Simulation summary

r²SCAN+rVV10 predicts that Nb3CP2 [P63/mmc, #194] has a unit cell volume (12 atoms) of 172.2 Å³.
GGA-PBEsol gives RbNa2Ag3P2 [C2/m] a unit cell volume of 369.4 Å³ and a number of formula units Z of 2.
HSE predicts that Ca4TiN4 [P-1] has a unit-cell volume of 281.5 Å³, a number of atoms in the cell of 18 and a volume per atom of 15.64 Å³.
r²SCAN gives Au4Rb10Se [R-3m, #166] a volume of the conventional unit cell (hexagonal axes, 45 atoms) of 2106 Å³.